First-principles data

formula	symmetry	theory	absorption of a small sphere in water (400 to 700 nm) [μm²/μm³]	absorption of a small sphere in water (700 to 1350 nm) [μm²/μm³]
ZrNi₂	Cmcm, No. 63	r²SCAN	14	3.9
Ba₃Zn₂Al₄	C2/m, No. 12	r²SCAN	17	6.7
ScTi₂TaN₄	P2/m, No. 10	r²SCAN	51	1.6
YIrSi₂	Cmcm, No. 63	r²SCAN	21	6.6
Sr₂MgPt₃Ga₄	P-4m2, No. 115	r²SCAN	28	5.4
HfCu4ZnAl2	R-3m	r²SCAN	15	5.6
BaIn6Ga2	P4/mmm	r²SCAN	8.3	2.4
Y2AgGe2	P4/mbm	r²SCAN	13	8.1